[DFT-r2SCAN] Zn6MgS6Se (R3m): min. optical phonon freq. at Γ (imag. as negative) = 31.33 cm^-1
[r2SCAN with spin–orbit coupling] MgZnS2 (Pmc21), electrons: S (600 K, doping 1e+18 cm⁻³) = -405 μV/K, S (600 K, doping 1e+19 cm⁻³) = -214 μV/K, S (600 K, doping 1e+20 cm⁻³) = -72 μV/K